Computed values

Mg2Rh3In (space group Cmmm), (100) surface, 11.0 Å film
functional: DFT (LDA)
average DOS within approximately ±0.2 eV of the Fermi level: 0.541 states/eV per atom

La-Pd-Cd compound LaPdCd (space group No. 189)
functional: r2SCAN+D3(BJ)-ATM+SOC
average DOS within approximately ±0.2 eV of the Fermi level: 0.662 states/eV per atom

Mn-Al compound MnAl (space group No. 221), (001)-plane biaxial strain: +1.6%
functional: DFT (r2SCAN)
average DOS within approximately ±0.2 eV of the Fermi level: 0.517 states/eV per atom
mean carrier speed at the Fermi energy: 5.524 10⁵ m/s
spin polarization P close to the Fermi level: -40.96 %
maximum atom-resolved spin moment: 3.368 μ_B
experiment: unstrained MnAl (τ, P4/mmm): ordered moment = 1.94 μB (for Mn)

Ti3AuN (space group Pm-3m), +2% biaxial strain in the (001) plane
functional: MS1
average DOS within approximately ±0.2 eV of the Fermi level: 0.558 states/eV per atom
spin polarization P close to the Fermi level: 41.06 %
maximum atom-resolved spin moment: 0.396 μ_B
elastic strain energy: 5.767 meV per atom
avg. in-plane stress (+ = tension): 5.169 GPa

Pt-Rh compound Pt2Rh (space group No. 164)
functional: r2SCAN+SOC
average DOS within approximately ±0.2 eV of the Fermi level: 1.689 states/eV per atom
mean carrier speed at the Fermi energy: 3.494 10⁵ m/s

In2Ga2Bi2AsSb (space group No. 5)
functional: mTASK
average DOS within approximately ±0.2 eV of the Fermi level: 0.015 states/eV per atom

RhNiCu3Al5 (space group P4mm), -1% biaxial strain in the (100) plane
functional: DFT (PBEsol)
average DOS within approximately ±0.2 eV of the Fermi level: 0.300 states/eV per atom
elastic strain energy: 1.155 meV per atom
avg. in-plane stress (+ = tension): -1.487 GPa

MoAlSb, (100) film, about 9 Å thick, with Tl for the outermost Al
functional: DFT (LDA)
average DOS within approximately ±0.2 eV of the Fermi level: 0.724 states/eV per atom

tantalum ruthenium germanide (TaRu3Ge2) (space group No. 123), (110) surface, 8.5 Å thick
functional: HSE12
average DOS within approximately ±0.2 eV of the Fermi level: 0.270 states/eV per atom

Ta3Sn (space group Pm-3n), -1.2% biaxial strain in the (001) plane
functional: r2SCAN+SOC
average DOS within approximately ±0.2 eV of the Fermi level: 1.078 states/eV per atom
elastic strain energy: 5.040 meV per atom
avg. in-plane stress (+ = tension): -4.042 GPa

Sr-Zn-Al compound Sr2Zn3Al (space group No. 187)
functional: v2-sregTM
average DOS within approximately ±0.2 eV of the Fermi level: 0.651 states/eV per atom

MoRuIrO6 (space group P3m1)
functional: mBEEF
average DOS within approximately ±0.2 eV of the Fermi level: 0.248 states/eV per atom
spin polarization P close to the Fermi level: 7.03 %
maximum atom-resolved spin moment: 1.790 μ_B

delta′-NbN (space group No. 194), ε_[1-100] = +0.75%, uniaxial
functional: hybrid DFT (HSE06)
average DOS within approximately ±0.2 eV of the Fermi level: 0.130 states/eV per atom
elastic strain energy: 1.073 meV per atom
uniaxial stress (tension positive): 4.364 GPa

Nb-Ir-Al compound NbIr2Al3 (space group No. 123), in the NbNi2Al3 lattice
functional: rMS-RPBEl
average DOS within approximately ±0.2 eV of the Fermi level: 0.212 states/eV per atom

strontium gold aluminum germanide (Sr2Au3AlGe4) (space group No. 115), ε_[001] = +0.8%, uniaxial
functional: LAK
average DOS within approximately ±0.2 eV of the Fermi level: 0.282 states/eV per atom

cesium zinc fluoride (Cs2ZnF5) (space group No. 123), (001)-plane biaxial strain: -1%
functional: r2SCAN+SOC
remark: doubtful: the average over energy may be far from the value at the Fermi level itself, and can even change the other way
average DOS within approximately ±0.2 eV of the Fermi level: 0.860 states/eV per atom

Au-Cu compound Au2Cu3 (space group No. 139), P = 3 GPa
functional: LAK
average DOS within approximately ±0.2 eV of the Fermi level: 0.268 states/eV per atom

Dy-Cu-Au compound Dy2CuAu (space group No. 225), +3% [110]/[001] shear strain
functional: DFT (PBEsol)
remark: doubtful
average DOS within approximately ±0.2 eV of the Fermi level: 3.952 states/eV per atom
elastic strain energy: -50.57 meV per atom

Ca2CdNi2 (space group Immm)
functional: DFT (LDA)
average DOS within approximately ±0.2 eV of the Fermi level: 0.527 states/eV per atom

titanium niobium gallium carbide (TiNbGaC) (space group No. 187)
functional: MS2
average DOS within approximately ±0.2 eV of the Fermi level: 0.292 states/eV per atom

Mg-Au-Ag compound Mg2AuAg, (110)-cut slab, thickness ≈ 9 Å
functional: rev-vdW-DF2
average DOS within approximately ±0.2 eV of the Fermi level: 0.337 states/eV per atom

molybdenum arsenide (Mo2As3) (space group No. 12)
functional: DFT (LDA)
average DOS within approximately ±0.2 eV of the Fermi level: 0.420 states/eV per atom

Rh-Ni compound Rh3Ni (space group No. 166), in the Co3Ni lattice
functional: DFT (r2SCAN)
average DOS within approximately ±0.2 eV of the Fermi level: 1.022 states/eV per atom
mean carrier speed at the Fermi energy: 5.213 10⁵ m/s
spin polarization P close to the Fermi level: -14.76 %
maximum atom-resolved spin moment: 0.437 μ_B

lanthanum aluminum carbide (La2Al3C) (space group No. 44)
functional: DFT (PBEsol)
average DOS within approximately ±0.2 eV of the Fermi level: 0.537 states/eV per atom

Rh5CoAl4, (110) film, about 8 Å thick, with Ga for the outermost Al
functional: hybrid DFT (HSE06)
average DOS within approximately ±0.2 eV of the Fermi level: 0.304 states/eV per atom
spin polarization P close to the Fermi level: 0.05 %
maximum atom-resolved spin moment: 2.469 μ_B

Ba-Ag-Sn compound Ba3Ag4Sn2 (space group No. 12), (010) surface, 4.8 Å thick
functional: DFT (PBEsol)
average DOS within approximately ±0.2 eV of the Fermi level: 0.625 states/eV per atom

NiCuIn4 (space group P4/mmm), on the lattice of NiAuIn4
functional: WC
average DOS within approximately ±0.2 eV of the Fermi level: 0.399 states/eV per atom

Ni-Al compound NiAl5 (space group No. 164)
functional: MS0
average DOS within approximately ±0.2 eV of the Fermi level: 0.377 states/eV per atom

calcium silver copper silicide (CaAgCuSi2) (space group No. 119), (100) surface, 8.2 Å thick
functional: hybrid DFT (HSE06)
average DOS within approximately ±0.2 eV of the Fermi level: 0.250 states/eV per atom

vanadium nickel silicide (V2NiSi2) (space group No. 71)
functional: mBEEF
average DOS within approximately ±0.2 eV of the Fermi level: 0.439 states/eV per atom

samarium iridium palladium silicide (Sm2Ir3PdSi4) (space group No. 115)
functional: HSEsol
average DOS within approximately ±0.2 eV of the Fermi level: 0.405 states/eV per atom
spin polarization P close to the Fermi level: 9.46 %
maximum atom-resolved spin moment: 5.119 μ_B

Nb-Pd compound NbPd (space group No. 123), (110) surface, 11.8 Å thick
functional: r2SCAN+rVV10
average DOS within approximately ±0.2 eV of the Fermi level: 0.850 states/eV per atom